formula, space group, functional, result
AcBO3, "P21/m, monoclinic", r2SCAN+rVV10, cell volume V (10 atoms) 137.9 Å³
SrB6, "Pm-3m, cubic", PET-OMat-S (machine-learned potential), unit cell volume (Z = 1) 73.84 Å³
NbSeBr, "R3m, rhombohedral", r2SCAN, cell volume (hexagonal axes) 877.0 Å³; number of formula units Z 12
Ba2Cu2S3O, "Fmmm, orthorhombic", HSE12s, unit cell volume 710.5 Å³; number of atoms in the cell 32